Calculated properties

La₆GaBr₇ (Fm3̄m, #225) / r2SCAN+U / volume of the unit cell 1879 Å³ / number of formula units Z 4
LaAgCd₁₀ (I4₁/amd, #141) / r²SCAN / unit cell volume (Z = 4) 1065 Å³
VNICl3 (P-1) / rVV10 / unit-cell volume (12 atoms) 309.9 Å³ / volume per atom 25.82 Å³
PdNi₅ (Cmmm, #65) / PBEsol / cell volume 133.9 Å³ / number of atoms in the cell 12
orthorhombic Ag₂SO₄ (Fddd, #70) / r2SCAN+D4 / conventional cell volume (Z = 8) 754.3 Å³
Bi (P4/nmm, #129) / WC / cell volume V 66.86 Å³ / number of atoms in the cell 2 / volume per atom 33.43 Å³
RbPd₂Bi₂ (I4/mmm, #139) / r2SCAN+rVV10 / cell volume V (Z = 2) 275.6 Å³
CaRhFeAsP (Imm2, #44) / LDA (remark: doubtful: it relaxed to a cell whose proportions differ from the given one's by over 8%) / cell volume V 153.3 Å³ / number of formula units Z 2
Y4AgZn3 (R-3m) / r²SCAN / unit cell volume (hexagonal axes) 550.6 Å³ / number of formula units Z 3 / volume per atom 22.94 Å³
Ag₂IrBr₆ (Fm3̄m, #225) / PET-OMat-S (machine-learned potential) / unit cell volume (Z = 4) 1008 Å³
InAl₃As₄ (P4̄3m, #215) / GFN1-xTB (tight binding) / unit-cell volume 181.0 Å³ / number of formula units Z 1
Hf₂Se (P6₃/mmc, #194) / AM05 / conventional cell volume (6 atoms) 121.0 Å³
Ag₃AuS₂ (R32, #155) / PET-OMat-S (machine-learned potential) / unit cell volume (hexagonal axes, Z = 3) 444.9 Å³
Ti₄Cd₃ZnB₇ (P3̄m1, #164) / r²SCAN / volume of the unit cell (30 atoms) 357.3 Å³
Mg₃SnSe₂Te₂ (Pmmm, #47) / PBEsol / volume of the conventional unit cell 198.3 Å³ / number of formula units Z 1 / volume per atom 24.79 Å³
MgZnGa4O8 (F-43m) / PBEsol / conventional cell volume 584.0 Å³ / number of formula units Z 4 / volume per atom 10.43 Å³